First-principles data

formula	space group	system	method	PL FWHM (300 K, hole capture, initial charge -1) [eV]
Ag2HfF6	P-62m	interstitial Ag	r²SCAN with HSE06 band edges	0.52